Computed values

bismuth platinum oxide (BiPtO3) in P21/m by r2SCAN meta-GGA -> elastic stiffness C46 -10.2 GPa
Sr5Ga6O14 in P21/c by HSE06 hybrid DFT -> high-frequency dielectric constant 3.13, index of refraction (n) 1.77, n_max − n_min 0.011, reflectance in the transparent region below the gap 0.077, electronic polarizability 36.0 Å³ per formula unit
Rb2TiBr6 (rubidium hexabromotitanate(IV)) in Fm-3m, conduction electrons by HSE06 + SOC -> Seebeck coefficient at 300 K and a carrier concentration of 1e+18 cm⁻³ -731 uV/K, Seebeck coefficient at 300 K and a carrier concentration of 1e+19 cm⁻³ -532 uV/K, Seebeck coefficient at 300 K and a carrier concentration of 1e+20 cm⁻³ -335 uV/K, Seebeck coefficient at 300 K and a carrier concentration of 1e+21 cm⁻³ -145 uV/K
silver hafnium chloride (Ag3HfCl8) in C222 by r2SCAN+rVV10 -> average net Bader charge per Ag atom 0.72 e, average net Bader charge per Hf atom 2.50 e, average net Bader charge per Cl atom -0.58 e
intermetallic SrInSn4 in Immm, neutral In-site vacancy (V_In), 24-atom supercell, referenced to the pure elements by HSE06 hybrid DFT (remark: doubtful: it includes the strain energy of another functional's geometry) -> E_form 0.1 eV
intermetallic RhInSn in I4/mmm by r2SCAN meta-GGA -> plasma energy 5.20 eV, root-mean-square Fermi velocity 6.39 ×10⁵ m/s, ρλ 12.7 ×10⁻¹⁶ Ω m², minimum plasma energy ħω_p 4.06 eV, max. plasma freq. 5.69 eV, best-axis ρλ 10.9 ×10⁻¹⁶ Ω m²
BaKAsS3 in P21/c by r2SCAN+rVV10 -> hole mass m_h at 10 degrees from [101] 0.94 mₑ, hole effective mass along the b axis 4.8 mₑ, hole mass m_h at 9 degrees from [10−1] 5.1 mₑ
3R-tantalum(IV) sulfide, -1% biaxial strain parallel to (0001) by r2SCAN+rVV10 -> density of states N(E) averaged over approximately E_F ± 0.2 eV 0.723 states/eV per atom, average band velocity magnitude at E_F 2.788 10⁵ m/s
strontium cerium arsenide (SrCeAs2) in P63/mmc by r2SCAN+rVV10 -> ΔE_hull 22 meV per atom, cohesive energy 4.60 eV/atom, ρ_calc 5.53 g/cm3
Ca2GdBiO6 in R3 by r2SCAN meta-GGA -> hole eff. mass (ab plane) 5.0 mₑ, c-axis hole effective mass 5.9 mₑ
tin tantalum niobium oxide (SnTaNbO6) in P-31c by r2SCAN shifted to the HSE06 gap -> refractive index for 589 nm light polarised normal to the c axis 2.46, index of refraction for c-polarized light (589 nm) 2.45
BeAl2O4 (beryllium aluminum oxide) in R-3 by DD-RSH-CAM -> computed excess of the smallest direct bandgap over the fundamental bandgap at the DD-RSH-CAM level 0.06 eV
cubic perovskite YbCsF3 in Pm-3m by HSE06 + SOC -> intrinsic carrier conc. (T = 900 K) 4e+17 per cm³
Ca2InAl in P4/mmm by r2SCAN meta-GGA -> density of states at the Fermi level 0.47 per eV per atom
magnesium nickel silicide (MgNiSi2) in P21/m by r2SCAN meta-GGA -> computed band gap E_g 0.0 eV
EuCe2S2F4 in I4/mmm by r2SCAN meta-GGA -> 450 nm reflectance 18 %, 550 nm reflectance 15 %, 633 nm reflectance 13 %, 650 nm reflectance 13 %